Computed values

Crystal	Symmetry	Theory	Result
Cu₇Rh	Fm-3m	r²SCAN	main component Vzz of the EFG tensor at Rh 0.00 ×10²¹ V/m²
MoCr₃La₂Sr₂O₁₂	C2/m	r2SCAN+U	main component Vzz of the EFG tensor at Sr -1.50 ×10²¹ V/m²; (Vxx − Vyy)/Vzz at the Sr site 0.13; Sr quadrupolar coupling magnitude 11.0 MHz; Sr NQR frequency ν_NQR (highest line) 1.84 MHz; main component Vzz of the EFG tensor at La -7.66 ×10²¹ V/m²; (Vxx − Vyy)/Vzz at the La site 0.23
Al₂MoO₁₀Te₂	Pnma	r²SCAN	main component Vzz of the EFG tensor at Al 1.98 ×10²¹ V/m²; (Vxx − Vyy)/Vzz at the Al site 0.45; Al quadrupolar coupling magnitude 7.01 MHz; Al NQR frequency ν_NQR (highest line) 2.03 MHz; main component Vzz of the EFG tensor at Mo -8.67 ×10²¹ V/m²; (Vxx − Vyy)/Vzz at the Mo site 0.50
YbRbS₂	R-3m	r2SCAN+rVV10	main component Vzz of the EFG tensor at Rb -7.30 ×10²¹ V/m²; (Vxx − Vyy)/Vzz at the Rb site 0.00; Rb quadrupolar coupling magnitude 23.6 MHz; Rb NQR frequency ν_NQR (highest line) 11.8 MHz; main component Vzz of the EFG tensor at S 1.64 ×10²¹ V/m²; (Vxx − Vyy)/Vzz at the S site 0.06